{"formula": "TlNp(SO₄)₂", "sg": "C2/m", "xc": "r2SCAN", "sizes of spin moments (with spin-orbit coupling, Np) [μB]": 3.40, "net spin moment (with spin-orbit coupling) [μB per formula unit]": 3.89}